{"formula": "A15 Nb3Ga", "sg": "Pm-3n", "xc": "DFT (r2SCAN)", "unit-cell volume [Å³]": 137.5, "number of formula units Z": 2}
{"formula": "tetragonal tantalum monoarsenide", "sg": "I41md", "xc": "DFT (r2SCAN)", "conventional cell volume [Å³]": 139.2, "number of atoms in the cell": 8, "volume per atom [Å³]": 17.40}